First-principles data

anti-Ruddlesden-Popper Ba4Sb2O (space group #139) by PBEsol -> volume of the conventional unit cell (14 atoms) 492.8 Å³
Cd2SnRb2Te4 (space group #12) by PBEsol -> volume of the conventional unit cell 632.8 Å³, number of formula units Z 2, volume per atom 35.15 Å³
Ga15OsSi8Te8 (space group #5) by r2SCAN+rVV10 -> volume of the conventional unit cell (Z = 2) 1615 Å³, volume per atom 25.24 Å³
AlZr5C2 (space group #187) by r2SCAN -> volume of the conventional unit cell 144.8 Å³, number of atoms in the cell 8, volume per atom 18.11 Å³
antifluorite Be2C by r2SCAN -> volume of the conventional unit cell (Z = 4) 81.00 Å³
Pu2CaSr3N6 (space group #12) by r2SCAN -> volume of the conventional unit cell 393.6 Å³, number of formula units Z 2
Rh3CoSr6 (space group #193) by r2SCAN -> volume of the conventional unit cell 722.8 Å³, number of formula units Z 2
Al4GaNPAs3 (space group Cm) by r2SCAN+SOC -> volume of the conventional unit cell 389.9 Å³, number of formula units Z 2
Zn2Ag2Ca (space group #139) by LDA -> volume of the conventional unit cell 186.6 Å³, number of atoms in the cell 10
Zn5Ga2Ag (space group #139) by PBEsol -> volume of the conventional unit cell 242.8 Å³, number of atoms in the cell 16
Ni6PtFe (space group #123) by PBEsol -> volume of the conventional unit cell 89.10 Å³, number of formula units Z 1
Bi2TiO5 (space group Cmc21) by r2SCAN+rVV10 -> volume of the conventional unit cell (Z = 4) 481.0 Å³